1. Cu2O in Pn-3m: DFT-PBEsol conventional cell volume 75.99 Å³, number of formula units Z 2, volume per atom 12.66 Å³
2. orthorhombic Cu2CdGeS2Se2 in Fmm2: DFT-r2SCAN unit cell volume (32 atoms) 684.7 Å³
3. cubic RbAt (rubidium astatide) in Fm-3m: r2SCAN+rVV10 cell volume 416.7 Å³, number of formula units Z 4
4. Fe7Co in R-3m: EAM (force field) conventional cell volume (hexagonal axes) 279.6 Å³, number of formula units Z 3, volume per atom 11.65 Å³
5. cubic TiSi2 (titanium disilicide) in Fm-3m: PET-MAD-S 1.6 (machine-learned potential) volume of the conventional unit cell 206.8 Å³, number of atoms in the cell 12
6. hexagonal Li3Mg3Al2Si in P-62m: DFT-r2SCAN volume of the conventional unit cell 162.4 Å³, number of atoms in the cell 9
7. triclinic C4H6O2S2 in P-1: rVV10 volume of the conventional unit cell 293.9 Å³, number of formula units Z 2
8. orthorhombic CoRuZrSi2 in F222: DFT-HSE06 cell volume V 856.3 Å³, number of atoms in the cell 60
9. stannite copper manganese tin selenide: SevenNet-0 (machine-learned potential) volume of the unit cell (Z = 2) 387.9 Å³
10. 1:2 ordered perovskite barium magnesium niobate: HSEsol unit-cell volume (15 atoms) 199.0 Å³
11. tetragonal FeSi2 (iron disilicide) in P4/mmm: PET-OMat-S (machine-learned potential) volume of the conventional unit cell 37.55 Å³, number of atoms in the cell 3
12. tetragonal Ba4AcAsS4 in I4/m: r2SCAN+rVV10 unit cell volume (Z = 2) 655.2 Å³
13. tetragonal TbB4 (terbium tetraboride) in P4/mbm: optB86b-vdW unit cell volume (Z = 4) 202.8 Å³
14. monoclinic CaAuO2 in C2/m: PBEsol+D3 cell volume 219.5 Å³, number of formula units Z 4
15. SrAuSi3 in P4/nmm: DFT-r2SCAN unit cell volume 194.9 Å³, number of formula units Z 2
16. tetragonal LaCu2InO5 in I4/mcm: DFT-r2SCAN volume of the unit cell (36 atoms) 424.4 Å³, volume per atom 11.79 Å³
17. tetragonal ZrSi3C4 in P-4m2: DFT (LDA) unit cell volume 91.58 Å³, number of atoms in the cell 8
18. tetragonal ZrNiSi in I4/mmm: DFT-PBEsol cell volume V 177.6 Å³, number of atoms in the cell 12
19. vergasovaite (Cu3MoO5(SO4)): r2SCAN+U unit cell volume 684.3 Å³, number of formula units Z 4
20. hexagonal MoN2 (molybdenum dinitride) in P-6m2: B1WC cell volume (3 atoms) 27.60 Å³, volume per atom 9.198 Å³
21. monoclinic YScO4 in Cm: DFT-PBEsol cell volume (Z = 2) 138.3 Å³
22. SrAg2As2 in I4/mmm: r2SCAN+rVV10 unit cell volume 218.6 Å³, number of atoms in the cell 10
23. trigonal Pt3Au2 in P-3m1: mBEEF volume of the unit cell 77.52 Å³, number of formula units Z 1
24. cubic MgRhPdZn in F-43m: DFT-PBEsol unit cell volume 224.8 Å³, number of atoms in the cell 16
25. KSbSe2 in P2/c: DFT-PBE volume of the conventional unit cell 553.9 Å³, number of atoms in the cell 16, volume per atom 34.62 Å³
26. orthorhombic RuCo3Si8 in Cmmm: DFT (LDA) unit-cell volume (24 atoms) 307.1 Å³
27. tetragonal Ti5GaSb2 in I4/mcm: PET-OMat-S (machine-learned potential) cell volume V (Z = 4) 569.9 Å³
28. monoclinic LuV4Co3O12 in C2/m: PBE+U volume of the conventional unit cell (Z = 2) 414.0 Å³
29. tetragonal LiMgBN2 in I-4m2: r2SCANh unit cell volume 125.3 Å³, number of formula units Z 2, volume per atom 12.53 Å³
30. Sc2LiCu2 in I4/mmm: DFT-HSE06 cell volume V 177.8 Å³, number of atoms in the cell 10, volume per atom 17.78 Å³
31. HfZrO4 (HZO) in P-4m2: DFT-r2SCAN unit cell volume (6 atoms) 67.20 Å³
32. monoclinic Tl3CuNb2Se12 in P21/c: BEEF-vdW cell volume 2137 Å³, number of formula units Z 4